Computed values

- F5 H3 Sr1 in P1, gap: G0W0, wavelength: 150, thickness: 500: r2SCAN with independent particles and G0W0's gap, at 150 nm refractive index at 150 nm (for photon energies below the direct gap) 1.38, Δn at 150 nm (for hν < direct Eg) 0.054